r²SCAN predicts that Cu₂Pd₇Zn₂ (space group No. 12) has a L* (CIELAB colour) of 82, a color coordinate a* of 0.00, a colour coordinate b* of 3 and a metric chroma C*_ab of 3.